Calculated properties

Zn4AuPt5 [P4/mmm] | r2SCAN | Drude plasma frequency: 7.11 eV | rms band velocity at the Fermi level: 10.4 ×10⁵ m/s | ρλ: 10.7 ×10⁻¹⁶ Ω m² | minimum unscreened plasma frequency: 6.99 eV | ωp,max: 7.33 eV | best-axis ρλ: 10.4 ×10⁻¹⁶ Ω m²
Ag2CuPd3 [Cmmm] | r2SCAN | Drude plasma frequency: 6.34 eV | rms band velocity at the Fermi level: 7.65 ×10⁵ m/s | ρλ: 10.2 ×10⁻¹⁶ Ω m² | minimum unscreened plasma frequency: 5.97 eV | ωp,max: 6.55 eV | best-axis ρλ: 9.16 ×10⁻¹⁶ Ω m²
dichromium carbide [Pnnm] | r2SCAN | Drude plasma frequency: 1.40 eV | rms band velocity at the Fermi level: 1.67 ×10⁵ m/s | ρλ: 43.5 ×10⁻¹⁶ Ω m² | minimum unscreened plasma frequency: 0.74 eV | ωp,max: 1.76 eV | best-axis ρλ: 28.9 ×10⁻¹⁶ Ω m²
SrIrGe2 [Cmcm] | r2SCAN | Drude plasma frequency: 4.47 eV | rms band velocity at the Fermi level: 6.17 ×10⁵ m/s | ρλ: 16.1 ×10⁻¹⁶ Ω m² | minimum unscreened plasma frequency: 3.12 eV | ωp,max: 5.58 eV | best-axis ρλ: 10.5 ×10⁻¹⁶ Ω m²
Sr3Fe2RuO9 [P-3m1] | r2SCAN+U | Drude plasma frequency: 1.30 eV | rms band velocity at the Fermi level: 3.46 ×10⁵ m/s | ρλ: 107 ×10⁻¹⁶ Ω m² | minimum unscreened plasma frequency: 1.13 eV | ωp,max: 1.38 eV | best-axis ρλ: 98.9 ×10⁻¹⁶ Ω m²
Pt2CoTi [P4/mmm] | r2SCAN | Drude plasma frequency: 2.92 eV | rms band velocity at the Fermi level: 4.30 ×10⁵ m/s | ρλ: 30.4 ×10⁻¹⁶ Ω m² | minimum unscreened plasma frequency: 2.33 eV | ωp,max: 3.17 eV | best-axis ρλ: 24.9 ×10⁻¹⁶ Ω m²
Ba3Au4Sb4 [Immm] | r2SCAN+rVV10 | Drude plasma frequency: 3.15 eV | rms band velocity at the Fermi level: 6.04 ×10⁵ m/s | ρλ: 33.9 ×10⁻¹⁶ Ω m² | minimum unscreened plasma frequency: 2.13 eV | ωp,max: 3.61 eV | best-axis ρλ: 26.3 ×10⁻¹⁶ Ω m²
Zr3P [Pnma] | r2SCAN | Drude plasma frequency: 2.62 eV | rms band velocity at the Fermi level: 2.58 ×10⁵ m/s | ρλ: 19.6 ×10⁻¹⁶ Ω m² | minimum unscreened plasma frequency: 2.25 eV | ωp,max: 2.87 eV | best-axis ρλ: 16.8 ×10⁻¹⁶ Ω m²